[r²SCAN+rVV10] C3H8N2O6Zn (space group P212121): volume of the unit cell (80 atoms) = 788.0 Å³, volume per atom = 9.850 Å³
[rVV10] ZrSn2S3Se3 (space group P3m1): volume of the unit cell (9 atoms) = 226.9 Å³